[SevenNet-0 (machine-learned potential)] In3ScN4 [P3m1, trigonal]: volume of the unit cell = 125.3 Å³, number of formula units Z = 1
[r2SCAN+SOC] orthorhombic WSnO4: unit-cell volume (Z = 4) = 330.3 Å³
[r²SCAN] FeSe2 [Pa-3]: cell volume (Z = 4) = 192.1 Å³
[r²SCAN] Zn2GaPN4 [I-4, tetragonal]: unit-cell volume (16 atoms) = 169.7 Å³, volume per atom = 10.61 Å³